First-principles data

barium platinum gallium arsenide (Ba2Pt6GaAs) (space group R-3m, no. 166)
functional: PBEsol
volume: 21.4 Å³/atom

BaNi2S4 (space group P21/m), at 600 K
functional: r2SCAN
frequency below which heat is carried (50%): 48 cm-1
frequency below which heat is carried (90%): 169 cm-1

Ca-Sc-In compound CaScIn2 (space group Fm-3m, no. 225)
functional: r2SCAN
reflectance (450 nm): 58 %
reflectance (550 nm): 57 %
reflectance (633 nm): 51 %
reflectance (650 nm): 50 %

Rh-Ta-Al compound Rh2TaAl (space group P4/mmm, no. 123)
functional: r2SCAN
bulk modulus: 237 GPa

gadolinium tantalum oxide (Gd3TaO7) (space group P-1, no. 2)
functional: HSE06
theoretical band gap: 5.06 eV

molybdenum nickel silicide (MoNi3Si5) (space group P3m1, no. 156)
functional: OFR2
theoretical band gap: 0.00 eV

LiTeO2Cl (space group P2_1/m, no. 11)
functional: r2SCAN+rVV10
electrons per atom (filled shells, O 2p): 5.0
band centre from the valence band top (filled shells, O 2p): -3.03 eV

palladium phosphide (Pd7P3) (space group R-3, no. 148)
functional: r2SCAN
shear modulus: 29.0 GPa
Young's modulus: 82.0 GPa
Poisson ratio: 0.42
density: 9.42 g/cm³
hydrostatic bulk modulus: 162 GPa
universal anisotropy index: 0.96
experimental value: Pd7P3 (rhombohedral, R3): density 9.53 g/cm³ (X-ray density, X-ray diffraction)

W-Ga compound W3Ga (space group Pm-3n, no. 223)
functional: r2SCAN
absorption of a small sphere in water (400 to 700 nm): 8.6 μm²/μm³
absorption of a small sphere in water (700 to 1350 nm): 4.0 μm²/μm³

strontium niobium molybdenum oxide (Sr2NbMoO6) (space group C2/m, no. 12)
functional: r2SCAN+U
elastic constant (C46): -7.7 GPa

RhPSe (space group Pmn2_1, no. 31)
functional: r2SCAN
elastic constant (C44): 108 GPa
elastic constant (C55): 63.6 GPa
elastic constant (C66): 113 GPa

Au-Sn-Bi compound AuSnBi (space group F-43m, no. 216)
functional: r2SCAN
remark: doubtful: it includes the strain energy of another functional's geometry
energy of formation: 0.02 eV/atom